DFT results

tetragonal NaBH4 in P42/nmc | r2SCAN+rVV10 | unit cell volume: 104.6 Å³ | number of formula units Z: 2 | volume per atom: 8.720 Å³
fluorite-type SrCl2 in Fm-3m | PBEsol | unit cell volume: 329.4 Å³ | number of atoms in the cell: 12 | volume per atom: 27.45 Å³